Computed values

## ZrRh3(100) contact to SrHfO3(010)
r²SCAN+rVV10 with HSE06 band edges results
remark: this method failed a lab check: a barrier's change between two metals on one substrate
ΦBn: 2.28 eV
ΦBp: 3.46 eV

## Sc(0001)–monolayer GaS interface
r²SCAN+rVV10 with HSE06 band edges results
remark: the sheet didn't stay whole; this method failed a lab check: a barrier's change between two contacts, against spectra
ΦBn: 1.46 eV
ΦBp: 1.81 eV

## Si(111)–NiSi2 interface, with Li segregation
r²SCAN with HSE06 band edges results
remark: this method failed its lab check
ΦBn: 0.14 eV
ΦBp: 0.98 eV

## LaGa2(0001) contact to CuGaS2(110)
r²SCAN+rVV10 with HSE06 band edges results
remark: this method failed a lab check: a barrier's change between two metals on one substrate
ΦBn: 0.84 eV
ΦBp: 1.35 eV